DFT results

crystal; symmetry; system; method; remark; result
Hf₄InAlC₂; #164; -; r2SCAN; -; formation energy -0.79 eV per atom
calcium tetraborate; #31; O-site N, Wyck. 4b, frac. coords. 0.23 0.86 0.66; r2SCAN with HSE06 band edges; further charges may be stable; emission width at 300 K (electron capture at charge 0) 1.04 eV
PbFCl-type bismuth(III) oxybromide; -; -; LDA; -; highest phonon at Γ with LO-TO splitting 517 cm⁻¹
CsLiAmO₃; #63; -; r2SCAN; -; states at Fermi level with spin-orbit coupling 0.31 per eV per atom
NbTi₂Ru; #123; -; PBEsol; -; volume 15.5 Å³ per atom
CaYGa2; Fm-3m; -; r2SCAN; -; "colour CIELAB (L*) 82; colour CIELAB (a*) -3; colour CIELAB (b*) -6; colour CIELAB (C*) 7"
SrCuF₄; #140; -; PBEsol+U; -; highest polar longitudinal frequency 543 cm-1
NiMn₄O₈; #12; temp. 300 K; r2SCAN+U; -; "median speed (heat carriers along the worst direction) 2.4 km/s; median lifetime (heat carriers along the worst direction) 18 ps"
amorphous TiO2; -; S on Ti's site; HSE06; "this method missed its lab check; a learned potential made the glass; only 2 of 6 sites gave a value"; standard deviation over sites of the vertical level above valence band (charge -1 to 0) 0.00 eV
NbPd2Au; Pm; -; r2SCAN; -; states at the Fermi level 0.57 per eV per atom
Sr₂Cu₃O₅; #65; -; r2SCAN; -; bulk modulus 116 GPa
RbAuNpTe3; Cmcm; -; HSE06; -; calculated least direct gap 1.31 eV
TaFe₄Co; #216; -; r2SCAN; -; volume 12.5 Å³ per atom
Zr₂ZnSi; #38; -; r2SCAN; -; "plasma frequency 3.88 eV; rms Fermi velocity 4.37 ×10⁵ m/s; resistivity times mean free path 14.4 ×10⁻¹⁶ Ω m²; lowest plasma frequency 3.16 eV; highest plasma frequency 4.91 eV; resistivity times mean free path along best axis 8.66 ×10⁻¹⁶ Ω m²"
Sc₄AuSnN; #63; -; r2SCAN; -; "permittivity at 633 nm (ε1) 6.1; permittivity at 633 nm (ε2) 16"
AsRhF₆; #148; -; MS-PBEl; -; formation energy -1.64 eV per atom